When W5NbTa3 in Imm2, no. 44 is calculated with DFT-PBEsol, the unit cell volume (Z = 2) is 295.4 Å³.

When Hg4Li3RbBr12 in R32, no. 155 is calculated with r2SCAN+rVV10, the cell volume (hexagonal axes) is 1920 Å³, the number of formula units Z is 3 and the volume per atom is 32.00 Å³.

When Mo2WS3Se3 in Cm, no. 8 is calculated with PET-OMAD-S+D3(BJ) (machine-learned potential), the unit-cell volume (Z = 2) is 316.4 Å³.

We ran DFT-PBEsol on InPd3Au2 in P-6m2, no. 187 and found that its volume of the conventional unit cell (6 atoms) is 99.55 Å³.

When SrMnC2O6 in P6_3/mmc, no. 194 is calculated with r2SCAN+U, the volume of the conventional unit cell (20 atoms) is 272.0 Å³ and the volume per atom is 13.60 Å³.

When GaNi3 in Fm-3m, no. 225 is calculated with LAK, the cell volume (Z = 4) is 186.4 Å³ and the volume per atom is 11.65 Å³.

When BeTe in F-43m is calculated with PBEsol+D3(BJ), the volume of the unit cell is 170.4 Å³ and the number of atoms in the cell is 8.

We ran r2SCAN+rVV10 on NbGaSr2O6 in I4/mmm, no. 139 and found that its unit cell volume (Z = 4) is 488.8 Å³ and its volume per atom is 12.22 Å³.